First-principles data

Compound  Symmetry  Functional  Lowest temperature of dynamical stability from SCPH with an r2SCAN-corrected MLIP [K]  Lattice anharmonicity σ at 300 K (SCPH with an r²SCAN-corrected force field, zero-point effects omitted)  Lowest cell-doubling ω_static (SCPH, 300 K, r2SCAN-corrected MLP) [cm^-1]  Static frequency of the lowest Γ-point optical phonon at 300 K from SCPH with an r2SCAN-corrected potential [cm^-1]  Lowest static phonon frequency in the supercell at 300 K (SCPH, r2SCAN-corrected potential) [cm^-1]  Lattice vibrational entropy at T = 300 K (SCPH, ML force field corrected to r2SCAN) [J/(mol K)]
NaIrSe2  Fd-3m  self-consistent phonons (a learned potential corrected by r2SCAN+rVV10, on DFT's structure as the potential relaxed it when warm)  0.0  0.19  43  53  43  131.2